Sn4S5 [I4/m] | r2SCAN+rVV10, from the Fermi surface | average plasma frequency ωp: 3.45 eV